Simulation summary

MnPdTe4 (C2/m); MACE-MPA-0 (machine-learned potential); unit-cell volume 310.6 Å³; number of formula units Z 2
X2-Lu2SiO5 (C2/c); r2SCAN+rVV10; unit-cell volume (Z = 8) 807.7 Å³; volume per atom 12.62 Å³
TaCoSi (F-43m); AM05; unit-cell volume (Z = 4) 172.6 Å³
WAu4 (R-3m); DFT-r2SCAN; unit-cell volume (hexagonal axes, Z = 3) 256.1 Å³
La2C (R-3m); r2SCAN+rVV10; unit-cell volume (hexagonal axes, Z = 3) 248.8 Å³
Ni2Mn (P-3m1); DFT-PBEsol (remark: not the ground state); unit-cell volume 32.64 Å³; number of atoms in the cell 3
YGa3O6 (P6_3/mmc); DFT-r2SCAN; unit-cell volume (20 atoms) 201.0 Å³
KNbS2 (P2_1/m); r2SCAN+rVV10; unit-cell volume (Z = 2) 162.6 Å³